Computed values

We ran r²SCAN+rVV10 on amorphous Si–Al–Hf–O (12.7 at.% Si, 12.4 at.% Al, 10.3 at.% Hf and 64.6 at.% O) (remark: a learned potential made the glass) and found that its harmonic heat capacity at 100 K is 0.166 kJ/(kg K), its harmonic heat capacity at 150 K is 0.262 kJ/(kg K), its harmonic heat capacity at 200 K is 0.343 kJ/(kg K), its harmonic heat capacity at 250 K is 0.409 kJ/(kg K), its harmonic heat capacity at 300 K is 0.461 kJ/(kg K) and its harmonic heat capacity at 400 K is 0.535 kJ/(kg K).

We ran r²SCAN+U+rVV10 on CrF5 (space group Pnma) and found that its mean Bader basin volume V_Bader of Cr is 5.9 Å^3 and its mean Bader basin volume V_Bader of F is 14.7 Å^3.

When IrPt3 (space group P4/nmm) is calculated with r2SCAN, the ρ × λ (worst axis) is 7.27 ×10⁻¹⁶ Ω m².

When LaNiB (space group P4/nmm) is calculated with r2SCAN (remark: the magnetic order is undecided), the magnetization M is 0.00 μ_B/atom.